Computed values

crystal, symmetry, method, elastic constant (C11) [GPa], elastic constant (C12) [GPa], elastic constant (C13) [GPa], elastic constant (C22) [GPa], elastic constant (C23) [GPa], elastic constant (C33) [GPa]
Ag3OF, "C2/m, no. 12", DFT-r2SCAN, 90.2, 68.1, 72.7, 109, 71.0, 81.9